MnCoF$_{6}$ (space group R-3, #148) | PET-OMat-S (machine-learned potential) (remark: not the ground state) | unit cell volume (hexagonal axes, Z = 3): 305.2 Å³ | volume per atom: 12.72 Å³
V$_{2}$PdAg (space group P4/mmm, #123) | MS1 | conventional cell volume (4 atoms): 57.35 Å³
MoZn$_{3}$ (space group Pm-3m, #221) | PET-OMat-S (machine-learned potential) | unit-cell volume: 57.83 Å³ | number of formula units Z: 1
Ga$_{3}$Al$_{2}$P$_{4}$As (space group R3m, #160) | r2SCAN+D4 | cell volume (hexagonal axes): 618.4 Å³ | number of formula units Z: 3 | volume per atom: 20.61 Å³
Hf4TiIn (space group C2/m) | DFT (r2SCAN) | cell volume: 255.0 Å³ | number of atoms in the cell: 12
In$_{4}$NAs$_{2}$P (space group P3m1, #156) | hybrid DFT (HSE06) | cell volume: 194.3 Å³ | number of formula units Z: 1 | volume per atom: 24.28 Å³
HgReCl$_{6}$ (space group C2, #5) | r2SCAN+rVV10 | volume of the unit cell (Z = 2): 416.6 Å³
Fe$_{7}$Pt$_{8}$Ni (space group Cmmm, #65) | PET-OMat-S (machine-learned potential) | unit-cell volume: 417.0 Å³ | number of atoms in the cell: 32
Ga$_{2}$SiTe (space group I-42d, #122) | DFT (r2SCAN) | cell volume V: 413.0 Å³ | number of atoms in the cell: 16 | volume per atom: 25.81 Å³
Sb$_{2}$SnTe$_{4}$Se (space group P1, #1) | rev-vdW-DF2 | unit cell volume (Z = 1): 281.4 Å³
La$_{2}$PdCuO$_{6}$ (space group R-3, #148) | mBEEF | unit cell volume (hexagonal axes): 367.6 Å³ | number of formula units Z: 3
ZrOsFeSn (space group P-43m, #215) | DFT (r2SCAN) | unit-cell volume: 256.2 Å³ | number of formula units Z: 4